MnCo<sub>2</sub>B<sub>4</sub> in Immm, spins up-up-down-down by rMS-RPBEl (remark: doubtful: it includes the strain energy of another functional's geometry) → energy relative to the parallel start 11.51 meV per Mn atom